Simulation summary

Task: estimate the DFT-PBE result for MgAgAs-type AuScSn.
Answer: unit cell volume (Z = 4) 276.1 Å³

Task: estimate the DFT-r2SCAN result for Ca₄InSb [#123].
Answer: unit cell volume 215.0 Å³ and number of atoms in the cell 6

Task: estimate the DFT-HSE06 result for Ga₂NiRh₃ [#65].
Answer: volume of the unit cell (Z = 2) 158.5 Å³ and volume per atom 13.21 Å³

Q: What does vdW-DF3-opt2 give for Ba₄InO [#63]?
A: The volume of the conventional unit cell (Z = 4) is 865.9 Å³.

Q: What does DFT-r2SCAN give for Mn₂NiS₄ [#74]?
A: The cell volume (28 atoms) is 492.2 Å³ and the volume per atom is 17.58 Å³.

Task: estimate the DFT-r2SCAN result for PdRuSi₂ [#225].
Answer: unit cell volume 211.2 Å³ and number of formula units Z 4

Q: What does PET-MAD-S 1.6+D3(BJ) (machine-learned potential) give for GaGeS₃ [#162]?
A: The unit cell volume is 203.0 Å³ and the number of formula units Z is 2.

Task: estimate the PET-OMAD-S+D3(BJ) (machine-learned potential) result for wurtzite BeS [P63mc].
Answer: cell volume 55.21 Å³ and number of atoms in the cell 4